Calculated properties

With rMS-RPBEl, we obtain for cubic Ru₂MnGa (space group Fm-3m) (in the Co₂MnGa lattice) a magnetization M of 0.53 Bohr magnetons per atom.
Calculations on monoclinic Na₃Fe₂(PO₄)₃ (space group C2/c) with r2SCAN+U yield a B/G of 1.92, a P-wave velocity VP of 7.47 km s⁻¹, a transverse speed of sound of 4.15 km s⁻¹, a Debye velocity of 4.62 km s⁻¹, a Debye temp. of 602 K and a lower limit of lattice thermal conductivity of 1.7 W/(m·K).
With MS-B86bl, we obtain for tetragonal TaNbO₅ (space group P4/nmm) an enthalpy of formation of -2.61 eV per atom.
With DFT-HSE06, we obtain for KNaSnF6 (space group P312) a calculated minimum direct band gap of 8.02 eV, a calculated Eg (with SOC) of 7.95 eV and a calculated minimum direct band gap with spin-orbit coupling of 8.02 eV.
Calculations on Fm-3m Co2MnGe(110) on F-43m GaP(110) with r2SCAN+rVV10 yield a minimum distance across the interface d_min of 2.18 angstrom and an interface dipole barrier of 0.39 eV.
With r2SCAN+U+rVV10, we obtain for monoclinic Rb₃Na₃CrBr₈ (space group C2/m) a local magnetic moment on Cr of 3.62 Bohr magnetons.
Calculations on tetragonal Mn₂As (space group P4/nmm) with PBEsol+DMFT at 600 K with a fixed double counting, paramagnetic yield a DMFT gap in the paramagnetic phase of 0.0 eV, a largest instantaneous local magnetic moment along one axis from DMFT of 3.82 Bohr magnetons and a local magnetic moment at long times in dynamical mean-field theory of 3.70 Bohr magnetons.
With DFT-r2SCAN, we obtain for triclinic EuNpO₄(OH)·H₂O (space group P-1) a ⟨q_Bader⟩(Eu) of 2.13 e, a ⟨q_Bader⟩(Np) of 2.84 e, a ⟨q_Bader⟩(O) of -1.14 e and a ⟨q_Bader⟩(H) of 0.62 e.
With DFT-PBEsol, we obtain for rhombohedral Mg₂Pb₃S₃Se₂ (space group R-3m) ((10-10) plane strained biaxially by -1%) a lowest optical phonon frequency at Γ (imaginary shown as negative) of 37.17 1/cm.
With the study of a defect in HSE06 (with r2SCAN's lattice and size correction), we obtain for Nb on Si's site in BeCdSi2P4 (space group I-4) a HSE06 acceptor ionisation energy of the defect, measured from the top of the valence band of 1.37 eV, a distance of the deepest charge transition level from the closer band edge, calculated with HSE06 of 0.69 eV and an EC − ED for Nb (HSE06) of 1.38 eV.
With r2SCAN and r2SCAN+rVV10, we obtain for orthorhombic InOCl (space group Pmmn) a highest LO frequency of the IR-active modes of 610 1/cm.
With r2SCAN+rVV10, we obtain for Pnma TiSi(001) on P63/m Sr3GaN3(0001) a minimum distance across the interface d_min of 1.91 angstrom and an interface dipole barrier of 1.82 eV.
Calculations on Be on B's site in BiSc(BO3)2 (space group R-3) with r2SCAN with HSE06 band edges yield a number of unpaired electrons in the +2 charge state of 1 and a number of unpaired electrons in the -1 charge state of 0.00.
Calculations on triclinic CuGaBrCl₃ (space group P1) (calculated at 300 K) with r2SCAN+rVV10 yield a frequency ω at which the normalized cumulative κL of 100 nm grains reaches 50% of 29 1/cm and a frequency ω at which the normalized cumulative κL of 100 nm grains reaches 90% of 46 1/cm.
Calculations on orthorhombic Nb₃Be₃Ga₂ (space group Cmcm) with DFT-r2SCAN yield an optical absorption per unit volume of a small spherical particle in water between 400 and 700 nm of 13 μm²/μm³ and an optical absorption per unit volume of a small spherical particle in water between 700 and 1350 nm of 5.0 μm²/μm³.
Calculations on ε-Fe₂N with r2SCAN + spin-orbit coupling yield a magneto-crystalline anisotropy energy density K_MCA of 1.05 MJ/m³, a magnetic anisotropy ΔE of 0.099 meV per magnetic atom, a μ₀H_a of 3.6 T, a magnetic hardness parameter √(K/(μ₀M_s²)) of 1.57, a theoretical maximum energy product of 106 kJ/m³ and a magnetization due to electron spin of 0.73 T. In the lab, Fe2N (ζ, Pbcn) shows a saturation moment per atom of 0.033 μB (0 K).
With DFT-r2SCAN, we obtain for tetragonal Sc₅Mg₂Rh₂Ga (space group P4/mbm) a Vzz at the Mg nucleus of -0.55 ×10²¹ V/m², an EFG asymmetry (Mg) of 0.82, an absolute value of eQV_zz/h at the magnesium nucleus of 2.65 MHz, a highest Mg NQR frequency of 0.723 MHz, a Vzz at the Rh nucleus of 6.74 ×10²¹ V/m² and an EFG asymmetry (Rh) of 0.78.
Calculations on CdI2-type VCl₂ (space group P-3m1) (calculated at 600 K) with r2SCAN+U+rVV10 yield a phonon thermal conductivity (κph) of 5.6 W/(m·K), a lattice thermal conductivity κl in the absence of isotopic disorder of 5.7 W/(m·K), a lattice thermal conductivity at a grain size of 100 nm of 4.6 W/(m·K), a lattice thermal diffusivity of 3.0 mm²/s, an isochoric heat capacity per unit volume of 1.88 MJ/(m³ K) and a mode-heat-capacity-weighted average anharmonic linewidth as a percentage of frequency of 2.0.
With DFT-r2SCAN, we obtain for monoclinic CaAg₂CuF₆ (space group P2₁/c) a ΔE_hull of 52 meV per atom, a cohesive energy per atom of 3.95 eV per atom and a density of 5.22 g/cm^3.
Calculations on K2Ni2HfSe4 (space group P-1) with DFT-r2SCAN yield a splitting between the top valence band and the next same-spin band of 0.29 eV.
Calculations on tetragonal La₂Cu₃Ga₄Sn (space group P-4m2) with DFT-r2SCAN yield an interband ε2 at 0.5 eV of 57, an interband ε2 at 0.75 eV of 32, an interband ε2 at 1 eV of 23, an interband ε2 at 1.25 eV of 22, an interband ε2 at 1.5 eV of 22 and an interband ε2 at 2 eV of 22.
With DFT-r2SCAN, we obtain for trigonal HoMgNi₂As₂ (space group P-3m1) a modulus of rigidity of 49 GPa and a modulus of elasticity of 128 GPa.
With DFT-r2SCAN, we obtain for hexagonal Zr₂ReAl₃ (space group P6₃/mmc) a magnetization M of 0.00 Bohr magnetons per atom.
With r2SCAN+U, we obtain for LaMnPoO6 (space group C2/c) a calculated minimum direct band gap of 0.89 eV and a calculated Eg (with SOC) of 0.93 eV.